With r2SCAN, we obtain for AuCa2Sb (space group P4/mmm, tetragonal) a unit cell volume (Z = 1) of 104.5 Å³ and a volume per atom of 26.13 Å³.
With r2SCAN, we obtain for GeHfPd (space group P2_1/m, monoclinic) a volume of the conventional unit cell of 301.9 Å³ and a number of formula units Z of 6.
With r²SCAN+rVV10, we obtain for Ir2La6O (space group P2_1/c, monoclinic) a unit cell volume of 489.4 Å³ and a number of atoms in the cell of 18.
Calculations on HfO6Pb2Ti (space group Pmm2, orthorhombic) with PBE yield a unit-cell volume of 139.3 Å³, a number of formula units Z of 1 and a volume per atom of 13.93 Å³.
Calculations on K2PdBrCl3 (space group Amm2) with PBEsol yield a volume of the conventional unit cell of 413.6 Å³ and a number of formula units Z of 2.
With r2SCAN, we obtain for Hf2SnSiO8 (space group I-42m) a conventional cell volume of 252.5 Å³ and a number of formula units Z of 2.
Calculations on hafnium(IV) silicate (HfSiO4) (space group P6_3mc, hexagonal) with revTPSS yield a cell volume of 278.8 Å³ and a number of atoms in the cell of 12.
With SevenNet-0 (machine-learned potential), we obtain for W2TaC3 (space group P-6m2) a unit cell volume of 65.86 Å³, a number of atoms in the cell of 6 and a volume per atom of 10.98 Å³.
With PBE, we obtain for GeSi4Ta2W (space group Pmm2, orthorhombic) a conventional cell volume (Z = 1) of 125.9 Å³.
With PBEsol, we obtain for CrHf3N4 (space group C2/m, monoclinic) a volume of the unit cell of 171.6 Å³ and a number of formula units Z of 2.
Calculations on KBeP (space group P-6m2) with PBEsol yield a unit cell volume of 60.73 Å³ and a number of atoms in the cell of 3.
Calculations on NbW2S8 (space group P-3m1) with vdW-DF2 (remark: doubtful: it relaxed to a cell whose proportions differ from the given one's by over 8%) yield a unit cell volume (11 atoms) of 302.6 Å³.